cubic PtCuGaAl (F-43m)
functional: DFT (PBEsol)
formation energy: -0.48 eV atom⁻¹

monoclinic Ba2CuCl6 (P2_1/c)
functional: r2SCAN+rVV10
saturation magnetic polarisation Js: 0.048 T

monoclinic Cu3V(PO4)4 (Pm)
functional: DFT (r2SCAN)
elastic stiffness constant C11: 129 GPa
elastic stiffness constant C12: 1.7 GPa
elastic stiffness constant C13: 45.2 GPa
elastic stiffness constant C22: 157 GPa
elastic stiffness constant C23: -1.3 GPa
elastic stiffness constant C33: 160 GPa

monoclinic LuSc3C2F4 (Cm)
functional: HSE06+D3(BJ)
remark: doubtful
hole effective mass mh* harmonically averaged over directions: 0.956 m_e

tetragonal ScZr4TiPb4 (P4/m)
functional: hybrid DFT (HSE06)
formation energy: -0.25 eV atom⁻¹

monoclinic Y2AlTeSeBr5 (C2)
functional: DFT (r2SCAN)
bulk modulus B0: 10 GPa

CaTi2O5 (Pmmn)
functional: DFT (r2SCAN)
rms atomic displacement of calcium per Cartesian direction at 298 K: 0.088 Å
rms atomic displacement of titanium per Cartesian direction at 298 K: 0.070 Å
rms atomic displacement of oxygen per Cartesian direction at 298 K: 0.090 Å

monoclinic CaNiSi (C2/m)
functional: DFT (r2SCAN)
nearest-neighbour Ni–Si distance: 2.26 Å
nearest-neighbour Ca–Ni distance: 2.80 Å

BaDy2PdO5 (P4/mbm), Mg on Dy's site, in the growth that favours it most
functional: r2SCAN with HSE06 band edges
remark: further charges may be stable
formation energy ΔEf with the Fermi level at the center of the bandgap: 0.61 eV

TaNb6Mo (Cmmm)
functional: DFT (r2SCAN)
real relative permittivity (n² − k²) at 633 nm: -2.4
imaginary part of the relative permittivity at 633 nm: 21

trigonal ZrMoSeTe3 (P3m1), neutral vacant Mo site, pure-element reservoirs, 24-atom supercell
functional: DFT (r2SCAN)
remark: doubtful: it includes the strain energy of another functional's geometry
defect formation energy: 3.23 eV

La2Ni4CuB4 (C2/m)
functional: DFT (r2SCAN)
theoretical VBM–CBM gap: 0.00 eV